DFT results

Crystal, Symmetry, Theory, Result
Ca3NiN3, Cmcm, SevenNet-l3i5 (machine-learned potential), unit cell volume 430.8 Å³; number of formula units Z 4; volume per atom 15.39 Å³
Ag3CuIn2, Pm, r²SCAN, volume of the conventional unit cell (6 atoms) 107.4 Å³; volume per atom 17.91 Å³
Ta2CuAl5, P4/mmm, EAM (force field), unit-cell volume (8 atoms) 128.7 Å³; volume per atom 16.09 Å³
molybdenum mononitride (MoN), P63mc, revPBE, cell volume V (Z = 2) 48.20 Å³
Cs2HgGeBr6, P4/mmm, GGA-PBEsol, volume of the unit cell (Z = 2) 668.4 Å³
CaZnF4, I41/a, r²SCAN, unit cell volume 303.4 Å³; number of formula units Z 4
scrutinyite (lead dioxide), -, GGA-PBE, volume of the unit cell 172.4 Å³; number of atoms in the cell 12
antiperovskite Mg3NSb, -, LAK, unit cell volume (Z = 1) 82.23 Å³; volume per atom 16.45 Å³
TiTaPt2Cu4, Pmm2, GGA-PBEsol, conventional cell volume 108.9 Å³; number of atoms in the cell 8
Pd5Zn, C2/m, GGA-PBEsol, unit cell volume (12 atoms) 171.9 Å³
MgSc8SiS10, P-1, r²SCAN, unit cell volume 395.8 Å³; number of formula units Z 1
Pb4S3Se, P21/m, GGA-PBEsol, volume of the conventional unit cell 422.3 Å³; number of formula units Z 2; volume per atom 26.40 Å³
TiWS4, P63/mmc, r2SCAN+rVV10, unit cell volume (Z = 2) 225.4 Å³
V3O2Te4, C2/m, r2SCAN+rVV10, cell volume V 425.7 Å³; number of formula units Z 2
CeFeNiSi, Cmcm, PET-OMat-S (machine-learned potential), unit cell volume 259.0 Å³; number of atoms in the cell 16
zinc-blende AlP, F-43m, AFQMC, unit cell volume (Z = 4) 163.9 Å³; volume per atom 20.49 Å³